DFT results

Co5SrAs3 [Cmcm, #63]
functional: r2SCAN meta-GGA
volume of the unit cell (36 atoms): 542.2 Å³

Ni3Mn3AsP2 [P-6, #174]
functional: DFT (PBEsol)
cell volume V (9 atoms): 102.6 Å³

Hf3Zr3CoBi2 [P-62m]
functional: AM05
conventional cell volume (9 atoms): 188.8 Å³

tetragonal BeSO4
functional: PET-OMat-S (machine-learned potential)
cell volume: 147.8 Å³
number of formula units Z: 2

SnInLaSc [F-43m, #216]
functional: HSE06 hybrid DFT
unit cell volume (Z = 4): 429.5 Å³

MgP2 [Pna21, #33]
functional: MS-PBEl
unit-cell volume (12 atoms): 281.7 Å³

SiGe5Sb8 [Pm]
functional: MACE-MPA-0 (machine-learned potential)
unit-cell volume: 449.8 Å³
number of atoms in the cell: 14

NbY3O7 [C2221, #20]
functional: r2SCAN meta-GGA
unit-cell volume: 585.2 Å³
number of formula units Z: 4

VNiP2 [P63/mmc, #194]
functional: HISS
unit cell volume: 98.53 Å³
number of atoms in the cell: 8

AgCu2I4 [C2]
functional: GFN1-xTB (tight binding)
unit-cell volume: 459.1 Å³
number of formula units Z: 2
volume per atom: 32.79 Å³

CsYSeTe [R3m]
functional: optB88-vdW
unit cell volume (hexagonal axes): 427.1 Å³
number of formula units Z: 3

Ge2Sb2Te5 [Cm, #8]
functional: PET-OMAD-S (machine-learned potential)
unit cell volume (Z = 2): 537.2 Å³

W5Ta [C2/m, #12]
functional: r2SCAN meta-GGA
unit-cell volume (12 atoms): 194.3 Å³

Sr2VO4Br [Pbcm]
functional: r2SCAN meta-GGA
volume of the conventional unit cell (32 atoms): 568.6 Å³

In [C2/m, #12]
functional: DFT (PBEsol)
volume of the conventional unit cell: 153.5 Å³
number of atoms in the cell: 6

SnSi3 [P-4m2, #115]
functional: SCAN
volume of the conventional unit cell: 92.92 Å³
number of atoms in the cell: 4
volume per atom: 23.23 Å³

CuNa2Sb [P63/mmc, #194]
functional: rev-vdW-DF2
unit-cell volume: 186.3 Å³
number of atoms in the cell: 8

W2HfO5 [Cmcm, #63]
functional: r2SCAN+U
unit-cell volume: 436.8 Å³
number of formula units Z: 4
volume per atom: 13.65 Å³

GaInAu2Hf2 [P-4m2, #115]
functional: r2SCAN meta-GGA
volume of the conventional unit cell: 126.8 Å³
number of formula units Z: 1
volume per atom: 21.13 Å³

SnF3 [C2/m, #12]
functional: rVV10
volume of the unit cell: 214.8 Å³
number of formula units Z: 4
volume per atom: 13.43 Å³

kyawthuite (BiSbO4)
functional: revPBE
unit-cell volume (Z = 4): 343.7 Å³

Cu2AgNi [R-3m, #166]
functional: PET-OMat-S (machine-learned potential)
cell volume (hexagonal axes, Z = 3): 157.4 Å³

Sn2SSe3 [Pm, #6]
functional: PET-MAD-S 1.6+D3(BJ) (machine-learned potential)
cell volume V: 151.7 Å³
number of atoms in the cell: 6

Nb4GaS8 [F-43m, #216]
functional: optB88-vdW
conventional cell volume (Z = 4): 1016 Å³

PbSi5 [Fmm2, #42]
functional: DFT (PBEsol)
volume of the unit cell (Z = 8): 1153 Å³
volume per atom: 24.03 Å³

Rb3CoH6 [Fm-3m]
functional: AM05
volume of the conventional unit cell (Z = 4): 619.8 Å³

LaTi2Ir3 [P4/mmm]
functional: SCAN+rVV10
unit cell volume: 99.99 Å³
number of atoms in the cell: 6
volume per atom: 16.66 Å³

L12-ordered PdFe3
functional: DFT (PBEsol)
conventional cell volume (4 atoms): 49.39 Å³

Ni5CaSi3 [Cm, #8]
functional: r2SCAN meta-GGA
cell volume V: 255.1 Å³
number of formula units Z: 2

CdS [P63/mmc, #194]
functional: DFT (PBEsol)
unit-cell volume (4 atoms): 79.98 Å³

SnAu2BaTe4 [I222, #23]
functional: HSE06 hybrid DFT
cell volume: 571.1 Å³
number of formula units Z: 2
volume per atom: 35.69 Å³

Pb2CSi [P-4m2, #115]
functional: r2SCAN meta-GGA
unit-cell volume (4 atoms): 96.71 Å³